Simulation summary

NbO (space group P4/nmm) was studied in DFT-HSE06, where its unit cell volume equals 46.07 Å³, its number of formula units Z equals 2 and its volume per atom equals 11.52 Å³.

Within OFR2, alpha-arsenic telluride is found to have a unit cell volume of 570.8 Å³, a number of atoms in the cell of 20 and a volume per atom of 28.54 Å³.

Ge2S8TiZr (space group Immm, orthorhombic) was studied in MACE-MPA-0 (machine-learned potential), where its unit cell volume equals 494.0 Å³ and its number of formula units Z equals 2.

ordered Si0.5Ge0.5 (space group Pmma, orthorhombic) was studied in DFT-r2SCAN, where its unit cell volume (4 atoms) equals 85.33 Å³.

Within DFT-PBEsol, BeFe6Ga (space group I41/amd, tetragonal) is found to have a unit cell volume of 343.0 Å³ and a number of atoms in the cell of 32.

Within MACE-MPA-0 (machine-learned potential), Ba4O10Sn3 (space group I4/mmm, tetragonal) is found to have a unit cell volume (34 atoms) of 531.1 Å³ and a volume per atom of 15.62 Å³.

Within DFT-PBEsol, AlY2Zn (space group Amm2, orthorhombic) is found to have a unit cell volume (8 atoms) of 185.4 Å³.

Within MACE-MPA-0 (machine-learned potential), BaKNbO6Zr (space group F-43m, cubic) is found to have a unit cell volume of 577.3 Å³ and a number of atoms in the cell of 40.

Within DFT-r2SCAN, FeCoSi2 (space group P21) is found to have a unit cell volume of 85.60 Å³ and a number of atoms in the cell of 8.

Cd5Hg2Te7 (space group R3m, rhombohedral) was studied in Stillinger-Weber (force field), where its unit cell volume (hexagonal axes) equals 1424 Å³, its number of atoms in the cell equals 42 and its volume per atom equals 33.90 Å³.

Mn2NiZn (space group Fm-3m, cubic) was studied in DFT-r2SCAN, where its unit cell volume equals 210.4 Å³, its number of atoms in the cell equals 16 and its volume per atom equals 13.15 Å³.

MgPb2Se3 (space group P-3m1, trigonal) was studied in PET-OMAD-S (machine-learned potential), where its unit cell volume equals 153.9 Å³ and its number of atoms in the cell equals 6.

Within vdW-DF-cx, GaSe (space group P21/c) is found to have a unit cell volume (8 atoms) of 179.7 Å³ and a volume per atom of 22.46 Å³.

CuGaSe4Sn (space group I-4, tetragonal) was studied in r2SCAN+rVV10, where its unit cell volume (Z = 2) equals 343.7 Å³ and its volume per atom equals 24.55 Å³.

InPt4Sb (space group C2/m, monoclinic) was studied in PET-OMAD-S (machine-learned potential), where its unit cell volume equals 229.2 Å³, its number of formula units Z equals 2 and its volume per atom equals 19.10 Å³.

MgPt3 (space group Pm-3m, cubic) was studied in PET-MAD-S 1.6 (machine-learned potential), where its unit cell volume equals 60.70 Å³, its number of atoms in the cell equals 4 and its volume per atom equals 15.17 Å³.

Hg8S6SeTe (space group R3m) was studied in Stillinger-Weber (force field), where its unit cell volume (hexagonal axes) equals 1266 Å³ and its number of formula units Z equals 3.

CrMnSi4 (space group F222, orthorhombic) was studied in DFT-r2SCAN, where its unit cell volume (24 atoms) equals 277.4 Å³ and its volume per atom equals 11.56 Å³.

Within r2SCAN+U, MnO5Ra3 (space group I4/mcm, tetragonal) is found to have a unit cell volume of 676.4 Å³ and a number of atoms in the cell of 36.

Hf2NZr (space group Cmmm, orthorhombic) was studied in PET-OMAD-S (machine-learned potential), where its unit cell volume (8 atoms) equals 137.4 Å³.

BaCuScS3 (space group Cmcm) was studied in DFT-PBE, where its unit cell volume equals 517.4 Å³ and its number of atoms in the cell equals 24.

Within DFT (LDA), NbRh3 (space group Pm-3m) is found to have a unit cell volume of 55.72 Å³, a number of atoms in the cell of 4 and a volume per atom of 13.93 Å³.

Within DFT-r2SCAN, Au3Mn (space group P63/mmc, hexagonal) is found to have a unit cell volume of 136.2 Å³ and a number of atoms in the cell of 8.

Ga4Hf9N2Ti3 (space group I4mm, tetragonal) was studied in PET-OMAD-S (machine-learned potential), where its unit cell volume equals 608.6 Å³ and its number of formula units Z equals 2.

C2NTaZr2 (space group I4/mmm, tetragonal) was studied in DFT-r2SCAN, where its unit cell volume equals 145.8 Å³ and its number of formula units Z equals 2.

Within r2SCAN+SOC, A15 IrTi3 (space group Pm-3n, cubic) is found to have a unit cell volume of 124.5 Å³ and a number of formula units Z of 2.

Ga2SeTe2 (space group Cc, monoclinic) was studied in r2SCAN+rVV10, where its unit cell volume (20 atoms) equals 587.0 Å³.

Within r2SCAN+rVV10, Al4BiSe5 (space group P1, triclinic) is found to have a unit cell volume (Z = 2) of 520.4 Å³ and a volume per atom of 26.02 Å³.

IrScSi3 (space group I4mm, tetragonal) was studied in PET-OMat-S (machine-learned potential), where its unit cell volume (10 atoms) equals 164.4 Å³.

InGaP2 (space group P-4m2) was studied in PET-MAD-S 1.6 (machine-learned potential), where its unit cell volume equals 183.0 Å³ and its number of formula units Z equals 2.

Within DFT-r2SCAN, GaIr2Sn3Sr2 (space group Cm, monoclinic) is found to have a unit cell volume (Z = 2) of 378.6 Å³.

Within DFT-PBEsol, AlCuIn4O8 (space group F-43m, cubic) is found to have a unit cell volume (Z = 4) of 698.9 Å³ and a volume per atom of 12.48 Å³.